r²SCAN run on PrCo2Ga (space group P2/m) finished: Pr 5d electron count per atom (filled states) = 2.4, occupied Pr 5d band center relative to the Fermi level = -1.83 eV, Co 3d electron count per atom (filled states) = 7.8, occupied Co 3d band center relative to the Fermi level = -1.97 eV, Ga 4s electron count per atom (filled states) = 1.2, occupied Ga 4s band center relative to the Fermi level = -7.04 eV
HSE06 + SOC run on InSbTe2 (space group R3m), holes finished: S at carrier concentration 1e+18 cm⁻³ and T = 300 K = -7 μV/K, S at carrier concentration 1e+20 cm⁻³ and T = 300 K = 80 μV/K, S at carrier concentration 1e+21 cm⁻³ and T = 300 K = 24 μV/K
r²SCAN run on gallium trifluoride (GaF3) (space group Cmcm) finished: energy above the convex hull = 10 meV atom⁻¹, cohesive energy E_c = 4.26 eV per atom, mass density = 3.90 g/cc [measured: GaF3 (R-3c): cohesive energy = 4.35 eV per atom (heats of formation); GaF3 (rhombohedral, R-3c): density = 4.47 g/cm³]
HISS run on MnFe5Tl4 (space group P4/mmm) (remark: doubtful: it relaxed to a cell whose proportions differ from the given one's by over 8%) finished: computed band-gap energy = 0.0 eV
r²SCAN shifted to the HSE06 gap run on DyErY2N4 (space group P2/m) finished: n(0) = 2.97, clamped-ion dielectric permittivity ε(∞) = 8.79, 589 nm refractive index = 2.98, Δn (long-wavelength limit) = 0.001, double refraction for 589 nm light = 0.005, threshold energy for direct absorption of 1 per micrometer = 1.36 eV
r²SCAN+rVV10 run on Ta2PtSe2S4 (space group C2/m) (remark: metallic, and in good metals electrons carry most of the heat) finished: bulk/shear modulus ratio = 1.83, longitudinal elastic wave velocity (v_l) = 3.21 km/s, speed of sound (transverse waves) = 1.81 km/s, average speed of sound = 2.01 km/s, θ_Debye = 218 K, lower limit of lattice thermal conductivity = 0.50 W m⁻¹ K⁻¹
r²SCAN run on Li2Ag2SeTe (space group P-6m2) (remark: doubtful: the gap is so narrow that the bands may be crossed or inverted) finished: computed band-gap energy = 0.1 eV
r²SCAN run on Lu2TlC (space group P63/mmc) finished: V_zz at the C nucleus = 0.54 ×10²¹ V/m², (V_xx − V_yy)/V_zz at the C site = 0.00
HSE run on orthorhombic zirconium tungstate phosphate, Zr_i center finished: (4+/3+) CTL above the VBM = 3.19 eV, (4+/3+) CTL below the CBM = 2.08 eV, (3+/2+) CTL above the VBM = 3.93 eV, (3+/2+) CTL below the CBM = 1.35 eV
r²SCAN+rVV10 with HSE06 band edges run on Cd4ZnTe5 (space group R3m), Te_Zn center finished: no-phonon line energy for hole trapping by the defect in charge state -1 = 1.25 eV, reorganization energy for hole capture by the q = -1 defect = 0.62 eV, avg. phonon energy (h⁺ capture at q = -1) = 10 meV, lower bound on the electron–phonon coupling strength (Huang–Rhys S) for hole capture at defect charge -1 = 59.2, classical barrier height E_b for nonradiative h⁺ capture at q = -1 = 0.16 eV, free-to-bound emission peak (radiative hole capture, initial q = -1) = 0.63 eV
r²SCAN run on double perovskite LiBa2OsO6 finished: d_NN(Os–O) = 1.89 angstrom, d_NN(Li–O) = 2.16 angstrom, d_NN(Ba–O) = 2.87 angstrom
PET-OMAD-S (machine-learned potential) run on orthorhombic zirconium molybdate, uniaxial strain ∥ [010]: +1% finished: E_strained − E_unstrained = 0.244 meV atom⁻¹, σ_uniaxial (tensile > 0) = 0.412 GPa
r²SCAN run on K2Ru(OH)6 (space group P-1) finished: d_NN(O–H) = 0.98 angstrom, d_NN(Ru–O) = 1.99 angstrom, d_NN(K–O) = 2.71 angstrom
GGA-PBEsol run on CaYPt4In2 (space group P-6m2) finished: average DOS within approximately ±0.2 eV of the Fermi level = 0.407 states/eV per atom, arithmetic mean of the Voigt and Reuss shear moduli = 40.48 GPa, E_Hill = 109.3 GPa, elastic constant C11 = 186.5 GPa, elastic constant C12 = 117.3 GPa, elastic constant C13 = 82.73 GPa
r²SCAN run on orthopyroxene magnesium metagermanate finished: conduction-band effective mass = 0.40 m₀
r²SCAN+rVV10 run on Tl2BaTe2 (space group R-3m) finished: bulk/shear modulus ratio = 1.83, longitudinal elastic wave velocity (v_l) = 2.51 km/s, speed of sound (transverse waves) = 1.41 km/s, average speed of sound = 1.57 km/s, θ_Debye = 139 K, lower limit of lattice thermal conductivity = 0.26 W m⁻¹ K⁻¹